Simulation summary

When Ta2NbN3 in R32 is calculated with r²SCAN, the unit cell volume (hexagonal axes, 18 atoms) is 194.4 Å³ and the volume per atom is 10.80 Å³.

When SrMg5Se2S4 in C2 is calculated with r²SCAN, the cell volume (Z = 2) is 483.8 Å³.

We ran EAM (force field) on Fe2AgMg3 in P4/mmm and found that its volume of the unit cell (Z = 1) is 105.8 Å³.

We ran r2SCAN+SOC on BaMgAl in I4/mmm and found that its unit cell volume is 384.3 Å³ and its number of formula units Z is 4.

When DyAgTe2 in P-421m is calculated with r²SCAN, the unit cell volume (Z = 2) is 241.7 Å³.

We ran GGA-PBE on MgZnO2 in P4/mmm and found that its cell volume V is 39.62 Å³ and its number of atoms in the cell is 4.

When ThCoSi2 in Cmcm is calculated with r²SCAN, the cell volume is 275.0 Å³ and the number of atoms in the cell is 16.

When CuTi2S4 in C2/m is calculated with r²SCAN, the unit cell volume is 236.7 Å³ and the number of formula units Z is 2.

We ran PET-MAD-S 1.6+D3(BJ) (machine-learned potential) on C8H10N2 in P21/c and found that its cell volume (Z = 2) is 353.6 Å³ and its volume per atom is 8.840 Å³.

We ran GGA-PBEsol on cubic spinel zinc gallate and found that its volume of the conventional unit cell (56 atoms) is 582.6 Å³.

We ran r²SCAN on VNi5Pt6 in Cmmm and found that its volume of the unit cell (24 atoms) is 317.3 Å³.

We ran GGA-PBEsol on AlGaP2 in Pmn21 and found that its volume of the unit cell is 170.9 Å³, its number of formula units Z is 2 and its volume per atom is 21.36 Å³.

When Cd2Hg2ZnS5 in Imm2 is calculated with PET-OMat-S (machine-learned potential), the cell volume V (20 atoms) is 503.5 Å³.

When RbNa3(SO4)2 in P-3m1 is calculated with r2SCAN+rVV10, the unit cell volume is 185.4 Å³ and the number of formula units Z is 1.

When RbGaMnO4 in Imm2 is calculated with PBE+U, the volume of the unit cell is 515.8 Å³, the number of atoms in the cell is 28 and the volume per atom is 18.42 Å³.

When LaNi4Zn2 in I4/mmm is calculated with r²SCAN, the conventional cell volume (14 atoms) is 198.0 Å³ and the volume per atom is 14.15 Å³.